{"compound": "Ba2 Cl1 F7 Zn2", "space_group": "P2_1/m", "system": "hole carriers", "method": "r2SCAN + spin-orbit coupling", "thermopower S with 1e+18 carriers/cm³ at 900 K [uV/K]": 839, "thermopower S with 1e+19 carriers/cm³ at 900 K [uV/K]": 641, "thermopower S with 1e+20 carriers/cm³ at 900 K [uV/K]": 442, "thermopower S with 1e+21 carriers/cm³ at 900 K [uV/K]": 243}
{"compound": "C4H10CaN2O10", "space_group": "C2/c", "system": "n-type carriers", "method": "r2SCAN + spin-orbit coupling", "remark": "The electrons are so heavy that they may hop rather than move in bands, which the calculation assumes", "thermopower S with 1e+18 carriers/cm³ at 900 K [uV/K]": -782, "thermopower S with 1e+19 carriers/cm³ at 900 K [uV/K]": -584, "thermopower S with 1e+20 carriers/cm³ at 900 K [uV/K]": -385, "thermopower S with 1e+21 carriers/cm³ at 900 K [uV/K]": -185}
{"compound": "γ-Zn3(PO4)2", "system": "hole carriers", "method": "HSE06 + spin-orbit coupling", "thermopower S with 1e+18 carriers/cm³ at 900 K [uV/K]": 793, "thermopower S with 1e+19 carriers/cm³ at 900 K [uV/K]": 595, "thermopower S with 1e+20 carriers/cm³ at 900 K [uV/K]": 397, "thermopower S with 1e+21 carriers/cm³ at 900 K [uV/K]": 205}
{"compound": "CsLuS2", "space_group": "R-3m", "system": "electrons", "method": "HSE06 + spin-orbit coupling", "thermopower S with 1e+18 carriers/cm³ at 900 K [uV/K]": -646, "thermopower S with 1e+19 carriers/cm³ at 900 K [uV/K]": -448, "thermopower S with 1e+20 carriers/cm³ at 900 K [uV/K]": -254, "thermopower S with 1e+21 carriers/cm³ at 900 K [uV/K]": -95}
{"compound": "elpasolite Cs2NaLaCl6", "system": "n-type carriers", "method": "r2SCAN + spin-orbit coupling", "remark": "The electrons are so heavy that they may hop rather than move in bands, which the calculation assumes", "thermopower S with 1e+18 carriers/cm³ at 900 K [uV/K]": -985, "thermopower S with 1e+19 carriers/cm³ at 900 K [uV/K]": -794, "thermopower S with 1e+20 carriers/cm³ at 900 K [uV/K]": -597, "thermopower S with 1e+21 carriers/cm³ at 900 K [uV/K]": -398}
{"compound": "Li2BeSiO4", "space_group": "C2221", "system": "electrons", "method": "r2SCAN + spin-orbit coupling", "thermopower S with 1e+18 carriers/cm³ at 900 K [uV/K]": -566, "thermopower S with 1e+19 carriers/cm³ at 900 K [uV/K]": -368, "thermopower S with 1e+20 carriers/cm³ at 900 K [uV/K]": -182}
{"compound": "Ag2 O5 Si2", "space_group": "Pbcn", "system": "n-type carriers", "method": "HSE06 + spin-orbit coupling", "thermopower S with 1e+18 carriers/cm³ at 900 K [uV/K]": -576, "thermopower S with 1e+19 carriers/cm³ at 900 K [uV/K]": -379, "thermopower S with 1e+20 carriers/cm³ at 900 K [uV/K]": -191, "thermopower S with 1e+21 carriers/cm³ at 900 K [uV/K]": -61}
{"compound": "B1 F4 In1", "space_group": "Pnma", "system": "n-type carriers", "method": "HSE06 + spin-orbit coupling", "thermopower S with 1e+18 carriers/cm³ at 900 K [uV/K]": -675, "thermopower S with 1e+19 carriers/cm³ at 900 K [uV/K]": -477, "thermopower S with 1e+20 carriers/cm³ at 900 K [uV/K]": -283, "thermopower S with 1e+21 carriers/cm³ at 900 K [uV/K]": -116}